Within r2SCAN meta-GGA, Rh₂Al₈Ge (No. 12) is found to have a ρλ along the worst axis of 24.3 ×10⁻¹⁶ Ω m².

Within r2SCAN meta-GGA, ScMg₂Pd₃ (No. 65) is found to have a ρλ along the worst axis of 17.4 ×10⁻¹⁶ Ω m².

Within r2SCAN meta-GGA, Zr₆FePd₂ (No. 189) is found to have a ρλ along the worst axis of 30.7 ×10⁻¹⁶ Ω m².

Zr₆N₅ (No. 12) was studied in r2SCAN meta-GGA, where its ρλ along the worst axis equals 21.1 ×10⁻¹⁶ Ω m².